Task: estimate the r2SCAN+U result for FeLa2LiO6 (R-3).
Answer: in-plane (ab) electron effective mass 2.9 m_e and electron effective mass along the c axis 2.0 m_e

Task: estimate the r2SCAN result for Br2Nb2SSe (Imm2).
Answer: effective mass of electrons along the crystallographic b axis 0.74 m_e, m_e* along a 3.3 m_e and electron effective mass along the c axis 4.6 m_e

Q: What does r2SCAN give for Sr3(BO3)2 (R-3c)?
A: The in-plane (ab) electron effective mass is 0.58 m_e and the electron effective mass along the c axis is 0.36 m_e.

Q: What does r2SCAN give for Sr3Zn2O4Cl2 (I4/mmm)?
A: The in-plane (ab) electron effective mass is 0.37 m_e and the electron effective mass along the c axis is 3.2 m_e.